Simulation summary

r2SCAN+rVV10 predicts that CsScS2 (R-3m) has a cell volume V (hexagonal axes, Z = 3) of 306.0 Å³.
r2SCAN+U gives Ba2CuMnAl2F14 (C2/c) a volume of the conventional unit cell of 1014 Å³, a number of formula units Z of 4 and a volume per atom of 12.67 Å³.
LDA gives GeO (germanium monoxide) (P63mc) a unit-cell volume of 117.9 Å³ and a number of atoms in the cell of 8.
MACE-MPA-0 (machine-learned potential) gives Sr7CaSn8O24 (Pm-3m) a unit-cell volume of 553.0 Å³, a number of atoms in the cell of 40 and a volume per atom of 13.82 Å³.